DFT results

r²SCAN gives Ca2RuIrGe2 (Ibam) a principal component of the electric field gradient at the calcium site of -1.18 ×10²¹ V/m², an EFG asymmetry (Ca) of 0.03, a Ca NQCC (absolute value) of 1.17 MHz, a Ca NQR frequency ν_NQR (highest line) of 0.250 MHz, a principal component of the electric field gradient at the ruthenium site of 7.00 ×10²¹ V/m² and an EFG asymmetry (Ru) of 0.80.
r²SCAN gives Rb2AgSc3F12 (R-3m) a principal component of the electric field gradient at the rubidium site of 0.59 ×10²¹ V/m², an EFG asymmetry (Rb) of 0.00, a Rb NQCC (absolute value) of 1.90 MHz, a Rb NQR frequency ν_NQR (highest line) of 0.952 MHz, a principal component of the electric field gradient at the silver site of 9.31 ×10²¹ V/m² and an EFG asymmetry (Ag) of 0.00.
r2SCAN+rVV10 gives Sc5SnBi4 (I4/m) a principal component of the electric field gradient at the tin site of 2.09 ×10²¹ V/m², an EFG asymmetry (Sn) of 0.00, a principal component of the electric field gradient at the bismuth site of 1.71 ×10²¹ V/m², an EFG asymmetry (Bi) of 0.17, a Bi NQCC (absolute value) of 17.5 MHz and a Bi NQR frequency ν_NQR (highest line) of 2.91 MHz.
r2SCAN+rVV10 predicts that C2H7N4SBr (P-1) has a principal component of the electric field gradient at the sulfur site of 21.1 ×10²¹ V/m², an EFG asymmetry (S) of 0.60, a S NQCC (absolute value) of 35.5 MHz, a S NQR frequency ν_NQR (highest line) of 18.8 MHz, a principal component of the electric field gradient at the bromine site of -5.93 ×10²¹ V/m² and an EFG asymmetry (Br) of 0.24.
r2SCAN+rVV10 predicts that CH5NTeZn (Pbca) has a principal component of the electric field gradient at the nitrogen site of -6.22 ×10²¹ V/m², an EFG asymmetry (N) of 0.39, a N NQCC (absolute value) of 3.07 MHz, a N NQR frequency ν_NQR (highest line) of 2.61 MHz, a principal component of the electric field gradient at the zinc site of 0.94 ×10²¹ V/m² and an EFG asymmetry (Zn) of 0.54.
r2SCAN+U+rVV10 predicts that MnFe2I6Br2 (P-3) has a principal component of the electric field gradient at the manganese site of -0.17 ×10²¹ V/m², an EFG asymmetry (Mn) of 0.00, a Mn NQCC (absolute value) of 1.35 MHz, a Mn NQR frequency ν_NQR (highest line) of 0.406 MHz, a principal component of the electric field gradient at the iron site of -3.93 ×10²¹ V/m² and an EFG asymmetry (Fe) of 0.00.
r²SCAN predicts that Li2PbRh2O6 (C2/m) has a principal component of the electric field gradient at the rhodium site of 3.44 ×10²¹ V/m² and an EFG asymmetry (Rh) of 0.42.
r²SCAN predicts that Ti3TaCo4 (R-3m) has a principal component of the electric field gradient at the tantalum site of -0.92 ×10²¹ V/m², an EFG asymmetry (Ta) of 0.00, a Ta NQCC (absolute value) of 70.4 MHz and a Ta NQR frequency ν_NQR (highest line) of 15.1 MHz.
r2SCAN+U gives Ba(VO)2(PO4)2 (P2_1/c) a principal component of the electric field gradient at the barium site of -9.23 ×10²¹ V/m², an EFG asymmetry (Ba) of 0.91, a Ba NQCC (absolute value) of 52.6 MHz and a Ba NQR frequency ν_NQR (highest line) of 29.8 MHz.
r²SCAN gives YNiSi (Pnma) a principal component of the electric field gradient at the yttrium site of 2.51 ×10²¹ V/m², an EFG asymmetry (Y) of 0.58, a principal component of the electric field gradient at the nickel site of -2.77 ×10²¹ V/m², an EFG asymmetry (Ni) of 0.85, a Ni NQCC (absolute value) of 10.9 MHz and a Ni NQR frequency ν_NQR (highest line) of 6.04 MHz.
r2SCAN+rVV10 predicts that KNaAs3 (Fmmm) has a principal component of the electric field gradient at the potassium site of 1.03 ×10²¹ V/m², an EFG asymmetry (K) of 0.88, a K NQCC (absolute value) of 1.51 MHz, a K NQR frequency ν_NQR (highest line) of 0.846 MHz, a principal component of the electric field gradient at the sodium site of 0.54 ×10²¹ V/m² and an EFG asymmetry (Na) of 0.04.
r²SCAN gives TeSe3O9 (Cc) a principal component of the electric field gradient at the tellurium site of -22.0 ×10²¹ V/m² and an EFG asymmetry (Te) of 0.21.
r2SCAN+rVV10 gives C5H4N2O5Pb (P2_1/c) a principal component of the electric field gradient at the lead site of -12.9 ×10²¹ V/m² and an EFG asymmetry (Pb) of 0.09.
r²SCAN gives La2Pt6AlSi (Pmmn) a principal component of the electric field gradient at the lanthanum site of -1.55 ×10²¹ V/m², an EFG asymmetry (La) of 0.77, a La NQCC (absolute value) of 7.73 MHz, a La NQR frequency ν_NQR (highest line) of 1.55 MHz, a principal component of the electric field gradient at the aluminum site of -2.54 ×10²¹ V/m² and an EFG asymmetry (Al) of 0.02.
r2SCAN+rVV10 predicts that Ag2MnSnSe4 (Pmn2_1) has a principal component of the electric field gradient at the tin site of 1.68 ×10²¹ V/m² and an EFG asymmetry (Sn) of 0.30.
r²SCAN predicts that Nb2RuPd6 (C2/m) has a principal component of the electric field gradient at the niobium site of 1.18 ×10²¹ V/m², an EFG asymmetry (Nb) of 0.76, a Nb NQCC (absolute value) of 9.10 MHz, a Nb NQR frequency ν_NQR (highest line) of 1.44 MHz, a principal component of the electric field gradient at the ruthenium site of -8.06 ×10²¹ V/m² and an EFG asymmetry (Ru) of 0.13.
r²SCAN predicts that V2CrNi6 (C2/m) has a principal component of the electric field gradient at the vanadium site of -0.63 ×10²¹ V/m², an EFG asymmetry (V) of 0.72, a V NQCC (absolute value) of 0.789 MHz, a V NQR frequency ν_NQR (highest line) of 0.160 MHz, a principal component of the electric field gradient at the chromium site of -3.70 ×10²¹ V/m² and an EFG asymmetry (Cr) of 0.04.
r2SCAN+rVV10 gives Y5SnS5 (C2/m) a principal component of the electric field gradient at the tin site of 1.92 ×10²¹ V/m² and an EFG asymmetry (Sn) of 0.84.
r²SCAN gives stannite copper magnesium tin selenide a principal component of the electric field gradient at the copper site of -0.56 ×10²¹ V/m², an EFG asymmetry (Cu) of 0.00, a Cu NQCC (absolute value) of 3.00 MHz, a Cu NQR frequency ν_NQR (highest line) of 1.50 MHz, a principal component of the electric field gradient at the magnesium site of 0.092 ×10²¹ V/m² and an EFG asymmetry (Mg) of 0.00.
r²SCAN predicts that Ni6GeSb (Pmm2) has a principal component of the electric field gradient at the germanium site of 1.29 ×10²¹ V/m², an EFG asymmetry (Ge) of 0.54, a Ge NQCC (absolute value) of 6.11 MHz, a Ge NQR frequency ν_NQR (highest line) of 0.995 MHz, a principal component of the electric field gradient at the antimony site of 1.18 ×10²¹ V/m² and an EFG asymmetry (Sb) of 0.65.
r2SCAN+rVV10 predicts that CaHfCl6 (P-31c) has a principal component of the electric field gradient at the calcium site of 1.01 ×10²¹ V/m², an EFG asymmetry (Ca) of 0.00, a Ca NQCC (absolute value) of 0.994 MHz, a Ca NQR frequency ν_NQR (highest line) of 0.213 MHz, a principal component of the electric field gradient at the hafnium site of 0.027 ×10²¹ V/m² and an EFG asymmetry (Hf) of 0.00.
r2SCAN+U predicts that K2AcPuO6 (P2_1/c) has a principal component of the electric field gradient at the potassium site of -1.03 ×10²¹ V/m², an EFG asymmetry (K) of 0.90, a K NQCC (absolute value) of 1.51 MHz, a K NQR frequency ν_NQR (highest line) of 0.849 MHz, a principal component of the electric field gradient at the actinium site of 2.99 ×10²¹ V/m² and an EFG asymmetry (Ac) of 0.56.
r2SCAN+U predicts that FeGeMoO6 (P4_2nm) has a principal component of the electric field gradient at the iron site of -3.33 ×10²¹ V/m², an EFG asymmetry (Fe) of 0.62, a principal component of the electric field gradient at the germanium site of 2.61 ×10²¹ V/m², an EFG asymmetry (Ge) of 0.75, a Ge NQCC (absolute value) of 12.4 MHz and a Ge NQR frequency ν_NQR (highest line) of 1.96 MHz.
r²SCAN predicts that SrReO2N (Pmma) has a principal component of the electric field gradient at the strontium site of -1.31 ×10²¹ V/m², an EFG asymmetry (Sr) of 0.66, a Sr NQCC (absolute value) of 9.64 MHz, a Sr NQR frequency ν_NQR (highest line) of 1.55 MHz, a principal component of the electric field gradient at the rhenium site of 14.0 ×10²¹ V/m² and an EFG asymmetry (Re) of 0.39.